First-principles data

monoclinic ordered ReAl0.5Ga0.5Si (space group P21/m) by r²SCAN -> ΔE relative to the P4mm configuration 4.368 meV per atom